DFT results

CrV(PO₄)N [C2] by r²SCAN -> largest atomic moment 2.26 μB, magnetisation 0.00 T, lead of parallel spins over the best other order -110.6 meV per magnetic atom